Calculated properties

Gd₃ZnO (110) (Pm-3m), top layer a half-occupied layer of Gd, then GdZnO by r2SCAN => out-of-plane displacement of outer gadolinium atoms (positive away from the slab centre) -0.42 angstrom
Fe9Ge (C2/m) by r2SCAN => mean atomic volume 12 Å^3/atom
Ba₂MnSe₃ (Pnma) by r2SCAN+rVV10 => K_0 42 GPa
Cs₃PbZn₂F₉ (P-3m1) by r2SCAN shifted to the HSE06 gap + SOC => optical absorption edge at 1 μm⁻¹ (direct transitions only) 5.65 eV, computed absorption threshold measured from the band-gap energy 0.51 eV, optical absorption edge at 10 μm⁻¹ (direct transitions only) 5.65 eV, direct optical absorption coefficient α at λ = 589 nm 0.00 per μm, ideal solar cell efficiency for a 0.5 μm thick absorber with direct absorption only 0.0 %
SrTh₃CN₃ (I4/mmm) by HSE06 => ρ_calc 9.88 g/cc, energy relative to competing phases 163 meV per atom
RaGe (P2₁2₁2₁) by HSE06 => computed VBM–CBM gap 0.2 eV
HgP2 (Pna21) by r2SCAN => hole polaron binding energy (Fröhlich model) 8 meV, electron polaron binding energy (Fröhlich model) 4 meV
CuIn₂GeO₆ (P1) by r2SCAN => mean atomic volume 11 Å^3/atom
Li₂BaNb₂O₇ (I4/mmm) by WC => formation energy from the elements -2.8 eV per atom
AgGaCl₅ (C2/c) by HSE06 => computed VBM–CBM gap 1.5 eV
Rb2SrPbCl6 (P21/c) by r2SCAN+rVV10 => hole effective mass m_h* at 11° from [100] 2.3 m₀, hole mass 11° off the ab-plane normal 2.3 m₀, hole effective mass along b 2.5 m₀
RaFeBr4 (I4122) by HSE06 => computed VBM–CBM gap 3.5 eV
BaPtGeO6 (P312) by r2SCAN => ΔE_hull 101 meV per atom, cohesion energy 4.69 eV per atom, ρ_calc 6.30 g/cc, formation energy per atom including spin-orbit coupling -1.524 eV per atom
FeAs3 (P21/c) by r2SCAN => mean atomic volume 17 Å^3/atom
WTa2Al8 (C2/m) by r2SCAN => mean atomic volume 15 Å^3/atom
FrK₂Au₃Bi₂ (R-3m) by r2SCAN+rVV10 => c_V(298 K) 0.150 J/g·K
α-quartz SiO2 (P3221), Mg on Si's site by PBE0 => (-1/-2) level relative to the valence band maximum 3.41 eV
Bi₂AsS₂ (C2/m) by r2SCAN+D4 => K_0 36 GPa
As₂Se₃ (P-1) by r2SCAN+rVV10 => formation energy from the elements -0.1 eV per atom; vs measured: As2Se3 (phase not stated): formation enthalpy = -103 kJ/mol (single crystal, 298.15 K, uncertainty 21 kJ/mol, direct synthesis calorimetry)
Ti₄VN₅ (C2/m) by r2SCAN => K_0 285 GPa
AgBiOS (Pcca) by r2SCAN => oxygen electric field gradient (V_zz) 0.60 ×10²¹ V/m², O quadrupolar asymmetry parameter η_Q 0.40, magnitude of the O quadrupole coupling constant 0.373 MHz, max. NQR freq. (O) 0.109 MHz, sulfur electric field gradient (V_zz) 5.80 ×10²¹ V/m², S quadrupolar asymmetry parameter η_Q 0.83
single-layer WS₂/Au (100) interface by r2SCAN+rVV10 => unrelaxed work of separation W_sep 0.654 J/m^2, vertical distance between the monolayer and the surface 2.781 angstrom, WF of the contact 5.188 eV, change in vacuum level upon adsorption of the 2D material -0.492 eV
Hf₃Ru (Immm) by r2SCAN => 400–700 nm absorption cross section per volume of a sphere in water in the small-particle limit 13 μm²/μm³, 700–1350 nm absorption cross section per volume of a sphere in water in the small-particle limit 4.9 μm²/μm³
Ca₃EuMn₂O₈ (P4mm) by r2SCAN+U => Ca 3d projected DOS at the Fermi level (states/eV per Ca atom) 0.006, Eu 5d projected DOS at the Fermi level (states/eV per Eu atom) 0.018, Eu 4f projected DOS at the Fermi level (states/eV per Eu atom) 4.71, Mn 3d projected DOS at the Fermi level (states/eV per Mn atom) 0.25, O 2p projected DOS at the Fermi level (states/eV per O atom) 0.056
ZnInGaSe3S (P1) by r2SCAN+rVV10 => centroid of the Zn-projected phonon DOS 146 cm⁻¹, centroid of the In-projected phonon DOS 127 cm⁻¹, centroid of the Ga-projected phonon DOS 179 cm⁻¹, centroid of the Se-projected phonon DOS 154 cm⁻¹, centroid of the S-projected phonon DOS 255 cm⁻¹
Pnma Cr₃C (010)/Pnma Ni₂Si (101) by r2SCAN+rVV10 => ideal work of separation 5.13 J/m^2, shortest film–substrate distance 2.25 angstrom, contact potential difference Φ(film) − Φ(substrate) -0.781 eV
Nb₄C₃As (P6₃/mmc) by r2SCAN => DOS at the Fermi level 0.24 per eV per atom
SrScPuO₆ (P-31c) by r2SCAN => Pu-projected spin moment magnitude from a calculation with spin-orbit coupling 1.06 μB, net spin magnetisation including spin-orbit coupling 0.96 μB per formula unit
FrZnNiF₆ (Imma) by r2SCAN+U => francium electric field gradient (V_zz) -6.64 ×10²¹ V/m², Fr quadrupolar asymmetry parameter η_Q 0.27, zinc electric field gradient (V_zz) -4.56 ×10²¹ V/m², Zn quadrupolar asymmetry parameter η_Q 0.17, magnitude of the Zn quadrupole coupling constant 13.4 MHz, max. NQR freq. (Zn) 4.01 MHz
YNi₂GeAs (I4mm), same cell size and shape as YNi₂GeP by PBEsol+DMFT => max. long-lived d moment (PM state) 0.032 μB, largest instantaneous d-shell moment m_inst 0.961 μB, m*/m_band 1.157
BaZn₂Se₃ (Pmn2₁) by r2SCAN+rVV10 => mean atomic volume 27 Å^3/atom
CaBi₂O₆ (P4₂/mnm) by HSE06 + SOC => intrinsic Seebeck coefficient along the a axis at 600 K -694 uV/K, intrinsic Seebeck coefficient along the a axis at 900 K -489 uV/K, Seebeck tensor component S_cc at 600 K without doping -707 uV/K, Seebeck tensor component S_cc at 900 K without doping -497 uV/K